Simulation summary

Y2ZrGaN (P4/mmm) by r2SCAN -> electric field gradient Vzz at Ga -2.75 ×10²¹ V/m², (Vxx − Vyy)/Vzz at the Ga site 0.00, size of the Ga NMR quadrupolar coupling CQ 11.4 MHz, highest Ga NQR frequency 5.68 MHz, electric field gradient Vzz at N -1.54 ×10²¹ V/m², (Vxx − Vyy)/Vzz at the N site 0.00
orthorhombic BaRh2Bi2 (Fddd) by r2SCAN+rVV10 -> 5p-projected electron count per Ba site in the occupied bands 6.0, occupied Ba 5p band center relative to the Fermi level -13.79 eV, 4d-projected electron count per Rh site in the occupied bands 8.6, occupied Rh 4d band center relative to the Fermi level -2.20 eV, 6s-projected electron count per Bi site in the occupied bands 1.7, occupied Bi 6s band center relative to the Fermi level -11.38 eV
Ca2CoNbO6 (P21/m) by r2SCAN+U -> magnetization M 0.00 μB/atom
hexagonal LaAu2Ge (P6_3/mmc) by r2SCAN -> volume-normalised absorption cross-section of a small spherical particle in water over 400–700 nm 18 μm²/μm³, volume-normalised absorption cross-section of a small spherical particle in water over 700–1350 nm 6.1 μm²/μm³
trigonal La3Cu2Zn2As4 (P-3m1) by r2SCAN -> mean Bader effective charge QB of La 1.48 e, mean Bader effective charge QB of Cu -0.32 e, mean Bader effective charge QB of Zn 0.52 e, mean Bader effective charge QB of As -1.21 e
trigonal In2Ga2As3Sb (P3m1), +0.5% biaxial strain in the (0001) plane by GFN1-xTB (tight binding) -> volume 26.8 A^3/atom
orthorhombic YWC2 (Pnma) by HSE06 with spin–orbit coupling -> σcc/τ at zero doping and T = 300 K 210 ×10¹⁸ per Ω m s, σcc/τ at zero doping and T = 600 K 210 ×10¹⁸ per Ω m s, σcc/τ at zero doping and T = 900 K 210 ×10¹⁸ per Ω m s
AgCoIn2Bi2 (F222) by PBEsol -> speed of sound (longitudinal, polycrystalline) 3.218 km s⁻¹, polycrystalline transverse sound velocity 1.534 km s⁻¹, Debye temperature from elastic constants 184.3 K
orthorhombic Ba5RhAu2O (Cmc2_1) by r2SCAN -> 5p-projected electron count per Ba site in the occupied bands 5.9, occupied Ba 5p band center relative to the Fermi level -13.89 eV, 4d-projected electron count per Rh site in the occupied bands 9.1, occupied Rh 4d band center relative to the Fermi level -1.68 eV, 5d-projected electron count per Au site in the occupied bands 9.9, occupied Au 5d band center relative to the Fermi level -4.46 eV
Si–Ge0.21875Si0.78125 heterointerface, coherently strained to (001)-oriented Si by HSE06 with spin–orbit coupling -> conduction band lineup (Ge0.21875Si0.78125 measured from Si) 0.064 eV, valence band lineup (Si measured from Ge0.21875Si0.78125) -0.231 eV, calculated energy gap of Si 1.123 eV, calculated energy gap of Ge0.21875Si0.78125 0.956 eV
orthorhombic Pb3O4 (lead(II,IV) oxide) (Pbam), at 3 GPa by r2SCAN -> calculated band-gap energy 1.25 eV; vs measured: Pb3O4 (red lead, P42/mbc) at ambient pressure: band gap 2.25 eV
monoclinic CuInZrSe3 (P2_1/m) by optB88-vdW -> calculated minimum direct band gap 0.291 eV